DFT results

## GeSi2O6 (space group C222)
MACE-MPA-0 (machine-learned potential) results
unit cell volume (18 atoms): 267.0 Å³
volume per atom: 14.83 Å³